Calculated properties

Crystal & Space group & Theory & Remark & Result \\
\hline
Ir$_4$RhAl$_5$ & P4/m & PET-OMAD-S (machine-learned potential) & - & cell volume V 133.0 Å³; number of formula units Z 1 \\
LuAlO3 & P63/mmc & revPBE & - & unit cell volume (10 atoms) 118.6 Å³ \\
NiCN$_2$ (nickel cyanamide) & P6$_3$/mmc & r2SCAN meta-GGA & not the ground state; doubtful & unit cell volume 73.80 Å³; number of atoms in the cell 8 \\
Li15Mn4O(PO4)3P4 & P2 & HSE06 hybrid DFT & - & unit cell volume 481.3 Å³; number of formula units Z 1 \\
LaZr$_3$ & P4/mmm & vdW-DF-cx & - & unit cell volume 99.55 Å³; number of atoms in the cell 4 \\
CsNbCl6 & F-43m & r2SCAN meta-GGA & - & conventional cell volume (32 atoms) 1110 Å³ \\
Cs$_2$Tl$_2$SI$_2$ & I4/mmm & r2SCAN+rVV10 & - & unit cell volume 664.6 Å³; number of formula units Z 2 \\
Rb$_5$NaSe$_3$ & Amm2 & r2SCAN+rVV10 & - & unit cell volume 624.1 Å³; number of atoms in the cell 18 \\
Cd$_3$Hg$_3$Se$_2$S$_4$ & Cm & HSE06 hybrid DFT & - & unit cell volume 644.7 Å³; number of formula units Z 2 \\
ScPtAs & F$\bar{4}$3m & r2SCAN meta-GGA & - & unit cell volume 230.5 Å³; number of atoms in the cell 12 \\
Be7C2N2 & Pmma & r2SCAN meta-GGA & - & unit-cell volume (Z = 2) 148.3 Å³; volume per atom 6.740 Å³ \\
NaTl₂RuCl₆ & #225 & r2SCAN+rVV10 & - & cell volume (Z = 4) 994.8 Å³ \\
CaLiAs & I4/mmm & optB86b-vdW & - & volume of the unit cell 259.5 Å³; number of atoms in the cell 12 \\
Lu$_2$BiO$_4$I & P4/nmm & DFT (PBE) & - & conventional cell volume (Z = 2) 288.6 Å³ \\
TlCdAsBr6 & P312 & HSE06 hybrid DFT & - & unit cell volume 318.7 Å³; number of atoms in the cell 9; volume per atom 35.41 Å³ \\
Co$_2$PtCu & P2/m & EAM (force field) & - & conventional cell volume (Z = 1) 47.48 Å³ \\